Calculated properties

Al5P3As2 (R3m) | DFT (r2SCAN) | cell volume V (hexagonal axes, 30 atoms) 643.7 Å³
Hf2TaSe4Te2 (C2/m) | HSE06+D3(BJ) | unit cell volume (18 atoms) 432.9 Å³
ordered TiW<sub>0.5</sub>Mo<sub>0.5</sub>Si<sub>2</sub> (No. 25) | PET-MAD-S 1.6 (machine-learned potential) | cell volume V (8 atoms) 116.1 Å³
Cu<sub>4</sub>HfSi<sub>2</sub> (No. 136) | DFT (r2SCAN) | volume of the unit cell 185.6 Å³ | number of atoms in the cell 14 | volume per atom 13.26 Å³
NiTa<sub>2</sub>P (No. 31) | DFT (r2SCAN) | unit cell volume (Z = 2) 114.2 Å³
TaFe<sub>3</sub>Sb<sub>2</sub>O<sub>12</sub> (No. 65) | r2SCAN+U | volume of the unit cell (36 atoms) 400.7 Å³ | volume per atom 11.13 Å³
AlGa<sub>2</sub>Te<sub>4</sub> (No. 39) | DFT-PBEsol | unit cell volume 862.5 Å³ | number of atoms in the cell 28
CoPt (Amm2) | EAM (force field) | unit cell volume 152.5 Å³ | number of atoms in the cell 12 | volume per atom 12.71 Å³
HoSb<sub>2</sub>O<sub>4</sub>Cl (No. 123) | DFT-PBEsol | unit cell volume 121.6 Å³ | number of atoms in the cell 8
IrTeI (No. 156) | vdW-DF-cx | unit cell volume (6 atoms) 162.3 Å³
PdK<sub>2</sub>F<sub>5</sub> (No. 123) | DFT (r2SCAN) | unit cell volume (8 atoms) 141.9 Å³
Fe<sub>2</sub>Ca<sub>4</sub>O<sub>7</sub> (No. 64) | PBE+U | unit-cell volume (52 atoms) 675.0 Å³
Al<sub>2</sub>Ga<sub>5</sub>Mg<sub>5</sub> (No. 12) | DFT (r2SCAN) | unit cell volume 452.6 Å³ | number of atoms in the cell 24
CaB<sub>2</sub>O<sub>4</sub> (calcium metaborate) (No. 40) | DFT-PBE | unit-cell volume (Z = 4) 290.4 Å³ | volume per atom 10.37 Å³
Ge<sub>5</sub>Te<sub>3</sub> (No. 63) | r2SCAN+rVV10 | conventional cell volume (32 atoms) 909.8 Å³
SnMnTi (No. 194) | DFT (r2SCAN) | unit cell volume 105.8 Å³ | number of atoms in the cell 6
Zn<sub>4</sub>Mg<sub>8</sub>Ba (No. 139) | DFT (r2SCAN) | unit cell volume (26 atoms) 554.3 Å³
Na3Cu3Sb2Se2S6 (P1) | MACE-MPA-0 (machine-learned potential) | unit cell volume (Z = 1) 393.8 Å³ | volume per atom 24.61 Å³
La8YCu7O24 (Pm-3m) | r2SCAN+U | unit-cell volume (Z = 1) 474.8 Å³
body-centered cubic titanium | DFT-PBEsol | unit cell volume (2 atoms) 32.98 Å³
4H hexagonal elemental silver | DFT (r2SCAN) | unit cell volume (4 atoms) 69.24 Å³
MgZnSSe (P-4m2) | PET-OMat-S (machine-learned potential) | conventional cell volume 187.2 Å³ | number of atoms in the cell 8
Ce4B4At5 (C2/m) | r2SCAN+rVV10 | volume of the conventional unit cell 832.0 Å³ | number of atoms in the cell 26
GaHfPt<sub>2</sub> (No. 63) | DFT (r2SCAN) | volume of the conventional unit cell (Z = 4) 265.6 Å³
GaYBa<sub>2</sub>Te<sub>5</sub> (No. 36) | DFT-PBE | unit cell volume (Z = 4) 1314 Å³
V<sub>4</sub>Ni<sub>2</sub>O<sub>9</sub> (No. 9) | r2SCAN+U | volume of the unit cell 594.6 Å³ | number of formula units Z 4
Bi<sub>2</sub>SbSe<sub>3</sub> (No. 164) | r2SCAN+rVV10 | volume of the unit cell 354.7 Å³ | number of atoms in the cell 12 | volume per atom 29.56 Å³
MoV<sub>2</sub>C<sub>3</sub> (No. 187) | DFT (r2SCAN) | unit cell volume 56.88 Å³ | number of atoms in the cell 6
Al<sub>3</sub>Ag<sub>2</sub>La (No. 191) | MACE-MPA-0 (machine-learned potential) | unit cell volume (6 atoms) 120.3 Å³ | volume per atom 20.05 Å³
KV4O10 (Cmcm) | rVV10 | cell volume 809.4 Å³ | number of atoms in the cell 60
SnMo<sub>2</sub>HfS<sub>8</sub> (No. 12) | PET-OMAD-S (machine-learned potential) | volume of the conventional unit cell 488.9 Å³ | number of formula units Z 2
tetragonal BaAcO₂I (#107) | DFT (r2SCAN) | cell volume V (10 atoms) 273.8 Å³